DFT-PBEsol run on rhombohedral HgSnSe (R3m, No. 160) finished: conventional cell volume (hexagonal axes) = 303.3 Å³, number of atoms in the cell = 9
DFT-r2SCAN run on triclinic U3O8(OH)2 (P-1, No. 2) finished: conventional cell volume = 216.6 Å³, number of atoms in the cell = 15, volume per atom = 14.44 Å³
DFT-r2SCAN run on cubic CaPb3Te4 (Pm-3m, No. 221) finished: conventional cell volume (Z = 1) = 275.4 Å³, volume per atom = 34.42 Å³
DFT-PBEsol run on orthorhombic TiCoSi (Pnma, No. 62) finished: conventional cell volume = 151.6 Å³, number of atoms in the cell = 12
DFT-r2SCAN run on Hf8NiIr3 (C222) finished: conventional cell volume = 464.6 Å³, number of formula units Z = 2
r²SCAN+rVV10 run on triclinic SiB6As (P-1, No. 2) finished: conventional cell volume = 344.3 Å³, number of atoms in the cell = 32, volume per atom = 10.76 Å³
DFT-PBE run on orthorhombic SnBi2Te4 (Cccm, No. 66) finished: conventional cell volume (28 atoms) = 1010 Å³
DFT-PBE run on fcc Ti finished: conventional cell volume (4 atoms) = 70.03 Å³
DFT-r2SCAN run on Cs2KRbAg2P2 (Pm) finished: conventional cell volume = 259.4 Å³, number of formula units Z = 1
DFT-PBEsol run on Pb4SeTe3 (P4/mmm) finished: conventional cell volume = 258.0 Å³, number of formula units Z = 1
PBEsol+D3 run on trigonal Ga3Al2InN6 (P31m, No. 157) finished: conventional cell volume (12 atoms) = 139.4 Å³
DFT-r2SCAN run on Ba2ScInO5 (Ima2) finished: conventional cell volume (36 atoms) = 595.1 Å³
DFT-PBEsol run on orthorhombic Pb2SiGe7 (Imm2, No. 44) finished: conventional cell volume = 512.1 Å³, number of formula units Z = 2
r²SCAN+rVV10 run on rhombohedral In2B3N3P2 (R3m, No. 160) finished: conventional cell volume (hexagonal axes) = 356.9 Å³, number of atoms in the cell = 30, volume per atom = 11.90 Å³
r²SCAN+rVV10 run on monoclinic Ge2HfCl7F (Cm, No. 8) finished: conventional cell volume (22 atoms) = 556.5 Å³
DFT-r2SCAN run on trigonal HfMo2Si2C5 (P3m1, No. 156) finished: conventional cell volume = 124.5 Å³, number of atoms in the cell = 10
DFT-r2SCAN run on orthorhombic ScNiP (Pnma, No. 62) finished: conventional cell volume (Z = 4) = 166.0 Å³, volume per atom = 13.83 Å³
DFT-r2SCAN run on hexagonal SrRh6Sn3P (P-6m2, No. 187) finished: conventional cell volume (11 atoms) = 191.6 Å³
DFT-r2SCAN run on CsRbY2Se4 (P-6m2) finished: conventional cell volume = 253.0 Å³, number of formula units Z = 1, volume per atom = 31.62 Å³
DFT-r2SCAN run on triclinic CsSnGaF6 (P1, No. 1) finished: conventional cell volume = 164.2 Å³, number of atoms in the cell = 9
DFT-PBEsol run on monoclinic TaNbMo2 (P2/m, No. 10) finished: conventional cell volume = 65.30 Å³, number of formula units Z = 1
HISS run on hexagonal Y3PdIn5 (P-62m, No. 189) finished: conventional cell volume (9 atoms) = 214.6 Å³
MS2 run on cubic V3Si finished: conventional cell volume (Z = 2) = 102.1 Å³
PET-OMat-S (machine-learned potential) run on MnFe (Pm-3m) finished: conventional cell volume = 22.17 Å³, number of formula units Z = 1